r²SCAN gives CNTSe (P1) a ΔHf of -0.3 eV/atom.

r²SCAN gives Pt2CuAu6 (C2/m) a ΔHf of 0.0 eV/atom.

RPA@PBEsol predicts that NiCoCaSi2 (I-4m2) (remark: doubtful: it includes the strain energy of another functional's geometry) has a ΔHf of -0.5 eV/atom.

HSE06 predicts that K2Mo2O7 (P-1) has a ΔHf of -2.1 eV/atom.

r2SCAN+SOC gives CaSr4Ba (P4/mmm) (remark: doubtful: it includes the strain energy of another functional's geometry) a ΔHf of 0.0 eV/atom.

r²SCAN gives Au6Ca5Sr (Cmmm) a ΔHf of -0.8 eV/atom.

r²SCAN predicts that Sn2Ni5Co (Amm2) has a ΔHf of -0.1 eV/atom.

PET-OMAD-S (machine-learned potential) gives ordered In0.6Ga0.2Al0.2Sb (R3m) a ΔHf of -0.1 eV/atom.

PBEsol predicts that AgCu2La2 (Immm) has a ΔHf of -0.2 eV/atom.

PET-OMat-S (machine-learned potential) gives Sn2Ni (I4/mcm) a ΔHf of -0.1 eV/atom.

r²SCAN predicts that BiCa2I (Imma) has a ΔHf of -1.4 eV/atom.

r²SCAN gives GaZn2Rh4Hf (P4/mmm) a ΔHf of -0.8 eV/atom.

r²SCAN gives KAu3In4 (P4/mmm) a ΔHf of -0.3 eV/atom.

r²SCAN predicts that Pt8NiLaCa2 (R-3m) has a ΔHf of -0.9 eV/atom.

AM05 gives PdLa3Ba (Pm-3m) a ΔHf of -0.1 eV/atom.

r²SCAN gives Ca2In5Sn (Pbam) a ΔHf of -0.4 eV/atom.